Calculated properties

Formula  Symmetry  Functional  Result
paratellurite (TeO$_2$)  -  DFT (PBEsol)  cell volume 173.1 Å³; number of atoms in the cell 12; volume per atom 14.43 Å³
RuCrVSi  F-43m  DFT (r2SCAN)  cell volume (Z = 4) 199.7 Å³
CuMgSrSi$_2$  I-4m2  DFT (r2SCAN)  cell volume (Z = 2) 196.5 Å³; volume per atom 19.65 Å³
Sc6Bi2SbSe3  C2/m  DFT (r2SCAN)  cell volume (Z = 2) 559.9 Å³; volume per atom 23.33 Å³
NaRb$_5$S$_2$Te  P4/mmm  LAK  cell volume 450.0 Å³; number of formula units Z 1; volume per atom 50.00 Å³
Mn$_2$B  I4/mcm  BEEF-vdW  cell volume (12 atoms) 105.4 Å³
RuCu$_3$Tl$_2$F$_{12}$  C2/m  DFT (r2SCAN)  cell volume 567.0 Å³; number of formula units Z 2; volume per atom 15.75 Å³
Al$_3$YF$_{12}$  Im-3m  DFT (PBEsol)  cell volume 443.8 Å³; number of atoms in the cell 32
SnCo$_4$Nb$_8$Sb$_3$  Cm  DFT (PBEsol)  cell volume (32 atoms) 548.5 Å³; volume per atom 17.14 Å³
Mo$_3$Er  P4/nmm  DFT (r2SCAN)  cell volume (16 atoms) 299.5 Å³
Ba$_3$SiS$_4$O  R3m  PBEsol+D3  cell volume (hexagonal axes, Z = 3) 724.8 Å³
Mg6Pd5Sn  Immm  DFT (PBEsol)  cell volume (Z = 2) 396.4 Å³
wurtzite GaN  P63mc  SCAN  cell volume (4 atoms) 46.78 Å³; volume per atom 11.69 Å³
Zn3In2Te6  R3  r2SCAN+rVV10  cell volume (hexagonal axes) 1043 Å³; number of atoms in the cell 33
MgHg2ZnO4  Pmmm  MACE-MPA-0 (machine-learned potential)  cell volume 104.4 Å³; number of formula units Z 1; volume per atom 13.05 Å³
ordered In$_{0.25}$Ga$_{0.25}$Al$_{0.5}$P  P3m1  DFT (PBEsol)  cell volume 172.3 Å³; number of atoms in the cell 8
NiInAs  P4/nmm  DFT (PBEsol)  cell volume (Z = 2) 103.4 Å³
TiRu6Al  Pmm2  vdW-DF-C09  cell volume 110.2 Å³; number of atoms in the cell 8
CsMgI3  P63/mmc  DFT (PBEsol)  cell volume (Z = 2) 397.6 Å³
ordered TaMo$_{0.5}$W$_{0.5}$SiC$_3$  Cm  hybrid DFT (HSE06)  cell volume 293.9 Å³; number of atoms in the cell 24
Ni$_4$Nb  R-3m  PET-OMat-S (machine-learned potential)  cell volume (hexagonal axes, Z = 3) 187.6 Å³
BiGdI$_5$Br  P-1  r2SCAN+rVV10  cell volume 670.4 Å³; number of formula units Z 2
MgZnScAl3O8  R3m  rigid-ion Morse (force field)  cell volume (hexagonal axes) 422.0 Å³; number of formula units Z 3
Na2Ti3Cl8  R-3m  DFT (r2SCAN)  cell volume (hexagonal axes) 927.0 Å³; number of atoms in the cell 39